HfZrTiO6 in P3m1; PBEsol+DMFT; largest persistent d-electron local moment in the paramagnet: 0.018 Bohr magnetons; maximum short-time (τ = 0) d-shell moment: 1.140 Bohr magnetons
SrPtSb2 in Cmcm; r²SCAN+rVV10, with independent particles; film extinction coefficient at 365 nm: 2.09; n (film, λ = 365 nm): 2.30